First-principles data

## Al2LaSi2 (space group P-3m1)
a learned potential, Reuss's bound at 300 K, on a structure that the potential relaxed and DFT didn't results
Reuss bulk modulus at 300 K by a learned potential: 78.4 GPa